Computed values

Task: estimate the DFT (r2SCAN) result for Li5FeN3 (C2/m).
Answer: unit-cell volume 323.3 Å³, number of atoms in the cell 36 and volume per atom 8.980 Å³

Q: What does PBE+D3(BJ) give for beta-gallium monosulfide?
A: The cell volume V (Z = 4) is 174.1 Å³ and the volume per atom is 21.76 Å³.

Q: What does DFT (r2SCAN) give for V2FeNi (P4/mmm)?
A: The unit cell volume is 49.80 Å³ and the number of atoms in the cell is 4.

Task: estimate the DFT-PBEsol result for VCr2 (Fd-3m).
Answer: unit cell volume (Z = 8) 291.4 Å³ and volume per atom 12.14 Å³

Task: estimate the DFT (r2SCAN) result for Li3PdO2F (Pmmm).
Answer: conventional cell volume (Z = 1) 67.55 Å³

Q: What does DFT (r2SCAN) give for cadmium(II) chromate (Cmcm)?
A: The unit-cell volume is 343.9 Å³ and the number of formula units Z is 4.

Task: estimate the r2SCAN+rVV10 result for CsMnThS3 (Cmcm).
Answer: unit cell volume 673.0 Å³ and number of atoms in the cell 24

Task: estimate the DFT (LDA) result for BaSrW2O8 (I-4).
Answer: unit cell volume (24 atoms) 356.8 Å³

Q: What does DFT (r2SCAN) give for lutetium oxysulphide (P-3m1)?
A: The unit-cell volume (Z = 1) is 76.80 Å³ and the volume per atom is 15.36 Å³.

Task: estimate the DFT (r2SCAN) result for Sr3Ca5Mn8O24 (Pm).
Answer: conventional cell volume 420.8 Å³, number of formula units Z 1 and volume per atom 10.52 Å³

Task: estimate the DFT-PBEsol result for Si2CSn (Pmm2).
Answer: conventional cell volume (Z = 2) 135.6 Å³

Task: estimate the DFT (r2SCAN) result for TiW4Ir3 (P-6m2).
Answer: volume of the conventional unit cell (Z = 1) 121.1 Å³

Task: estimate the MACE-MPA-0 (machine-learned potential) result for ScNb2O6 (P2_1).
Answer: unit-cell volume 222.6 Å³, number of atoms in the cell 18 and volume per atom 12.37 Å³

Task: estimate the r2SCAN+rVV10 result for NbMo5 (Cmmm).
Answer: unit cell volume 190.4 Å³ and number of formula units Z 2

Q: What does DFT (r2SCAN) give for CsRbK2Sb2O5 (Cm)?
A: The unit cell volume is 521.2 Å³ and the number of formula units Z is 2.

Q: What does r2SCAN+D3(BJ) give for InGa3AsSb3 (Amm2)?
A: The conventional cell volume (16 atoms) is 453.4 Å³.

Task: estimate the DFT (r2SCAN) result for Y3NiAl3Si2 (P-62m).
Answer: cell volume V 169.3 Å³ and number of formula units Z 1

Task: estimate the r2SCAN+rVV10 result for monoclinic HfO2 (P21/c).
Answer: cell volume V 135.4 Å³, number of atoms in the cell 12 and volume per atom 11.29 Å³

Q: What does r2SCAN+SOC give for VMo2 (Cmcm)?
A: The volume of the conventional unit cell (Z = 4) is 177.3 Å³ and the volume per atom is 14.77 Å³.

Q: What does DFT (r2SCAN) give for RuFeTe2Se2 (P2/m) (remark: doubtful)?
A: The volume of the conventional unit cell is 119.5 Å³, the number of atoms in the cell is 6 and the volume per atom is 19.91 Å³.

Q: What does rigid-ion Morse (force field) give for BaZnGe2O6 (R-3)?
A: The unit-cell volume (hexagonal axes) is 431.9 Å³ and the number of atoms in the cell is 30.

Task: estimate the WC result for lanthanum oxyselenide (P-3m1).
Answer: volume of the unit cell (Z = 1) 101.0 Å³ and volume per atom 20.20 Å³

Q: What does PET-MAD-S 1.6 (machine-learned potential) give for CsRbSnI6 (F-43m)?
A: The volume of the unit cell is 1590 Å³ and the number of atoms in the cell is 36.

Q: What does DFT (r2SCAN) give for CdZnSSe (Pm)?
A: The unit cell volume is 191.4 Å³ and the number of formula units Z is 2.